* K₂InH₂(BH₄) (space group P2₁/c), element: H: r2SCANh avg. E_bind of H in the lattice 0.63 eV per atom, volume change upon hydrogen uptake relative to the hydrogen-free structure 60.9 %, calculated band gap after complete H removal 0.00 eV